crystal	symmetry	functional	volume of the conventional unit cell (Z = 8) [Å³]
La2SeO5	Aem2, no. 39	r²SCAN+D3(BJ)	1057